At the DFT-HSE06 level, Sr4SnTe5 (space group R-3m, No. 166) shows a volume of the unit cell (hexagonal axes, 30 atoms) of 1098 Å³.
According to DFT-PBEsol, ordered Mg0.25Hg0.75Se0.25Te0.75 (space group P4/mmm, No. 123) has a volume of the unit cell of 207.1 Å³ and a number of atoms in the cell of 8.
According to DFT (LDA), ordered GaTe0.25Se0.375S0.375 (space group P3m1, No. 156) has a volume of the unit cell of 381.1 Å³, a number of atoms in the cell of 16 and a volume per atom of 23.82 Å³.
At the DFT-PBEsol level, Mn2B2Si (space group Cmmm, No. 65) shows a volume of the unit cell (10 atoms) of 84.24 Å³ and a volume per atom of 8.424 Å³.